DFT results

WMoS2Te2 in Pm, sheet, 2 layers by PBE+D3(BJ) → energy of cleavage 0.55 J m-2
rhombohedral ordered InTe0.5Se0.5 in R3m, sheet, 2 layers by PET-OMat-S+D3(BJ) (machine-learned potential) → energy of cleavage 0.32 J m-2
monoclinic ordered Sb2S1.5Te1.5 in C2/m, sheet, 1 layer by PBE+D3(BJ) → energy of cleavage 0.39 J m-2
rhombohedral BiSbSTe2 in R3m, sheet, 3 layers by PBE+D3(BJ) → energy of cleavage 0.57 J m-2
monoclinic MgSn2GeO4 in Pm, sheet, 2 layers by r²SCAN+rVV10 → energy of cleavage 0.49 J m-2
hexagonal MoSSe in P6_3mc, sheet, 4 layers by PBE+D3(BJ) → energy of cleavage 0.66 J m-2
trigonal tungsten sulfoselenide (WSeS) in P-3m1, sheet, 1 layer by PET-OMat-S+D3(BJ) (machine-learned potential) → energy of cleavage 0.54 J m-2
WSTe in R3m, sheet, 2 layers by MACE-MPA-0+D3(BJ) (machine-learned potential) → energy of cleavage 0.71 J m-2
monoclinic HfVS4 in P2/m, sheet, 1 layer by PBE+D3(BJ) → energy of cleavage 0.50 J m-2
thallium(I) fluoride-I in P4/nmm, sheet, 1 layer by rev-vdW-DF2 → energy of cleavage 0.23 J m-2
2H graphite (carbon), sheet, 2 layers by DFT (LDA) → energy of cleavage 0.14 J m-2
monoclinic SnBeS2 in Cm, sheet, 2 layers by PBE+D3(BJ) → energy of cleavage 0.45 J m-2
rhombohedral ordered InSe0.5S0.5 in R3m, sheet, 3 layers by PET-MAD-S 1.6+D3(BJ) (machine-learned potential) → energy of cleavage 0.30 J m-2
orthorhombic ordered W0.5Mo0.5SeTe in Pmn2_1, sheet, 1 layer by PBE+D3(BJ) → energy of cleavage 0.58 J m-2
NbZrS2Te2 in P2/m, sheet, 1 layer by optB88-vdW → energy of cleavage 0.44 J m-2
monoclinic ordered SnS0.5Se1.5 in Pm, sheet, 2 layers by MACE-MPA-0+D3(BJ) (machine-learned potential) → energy of cleavage 0.38 J m-2
monoclinic CaH4CdO4 in P2/m, sheet, 3 layers by PBE+D3(BJ) → energy of cleavage 0.50 J m-2
2H-molybdenum ditelluride, sheet, 2 layers by rev-vdW-DF2 → energy of cleavage 0.38 J m-2
4H-tin disulfide, sheet, 3 layers by PBE+D3(BJ) → energy of cleavage 0.33 J m-2
trigonal PtAsBr in P3m1, sheet, 4 layers by PBE+D3(BJ) → energy of cleavage 0.51 J m-2
2H-tantalum disulfide, sheet, 3 layers by PBE+D3(BJ) → energy of cleavage 0.59 J m-2
SnPt2S3Se3 in Cm, sheet, 1 layer by MACE-MPA-0+D3(BJ) (machine-learned potential) → energy of cleavage 0.54 J m-2
hexagonal MoPI in P6_3mc, sheet, 2 layers by rev-vdW-DF2 → energy of cleavage 1.01 J m-2
rhombohedral GeBiSbTe4 in R3m, sheet, 1 layer by rev-vdW-DF2 → energy of cleavage 0.34 J m-2
tetragonal Ge2CO2 in I-4m2, sheet, 4 layers by MACE-MPA-0+D3(BJ) (machine-learned potential) → energy of cleavage 0.79 J m-2
monoclinic TiSn2S6 in C2/m, sheet, 2 layers by PBE+D3(BJ) → energy of cleavage 0.36 J m-2
tetragonal gold(I) bromide (AuBr) in P4_2/ncm, sheet, 2 layers by PET-OMAD-S+D3(BJ) (machine-learned potential) → energy of cleavage 0.50 J m-2
trigonal zirconium ditelluride (ZrTe2) in P-3m1, sheet, 1 layer by DFT (LDA) → energy of cleavage 0.31 J m-2
MgAl2H8 in P-3m1, sheet, 3 layers by PBE+D3(BJ) → energy of cleavage 0.39 J m-2
Ga2TeSe in P3m1, sheet, 4 layers by PET-OMat-S+D3(BJ) (machine-learned potential) → energy of cleavage 0.31 J m-2
orthorhombic TaMoSe4 in Pmmn, sheet, 1 layer by PBE+D3(BJ) → energy of cleavage 0.59 J m-2
NbWS2Se2 in Cm, sheet, 2 layers by PBE+D3(BJ) → energy of cleavage 0.64 J m-2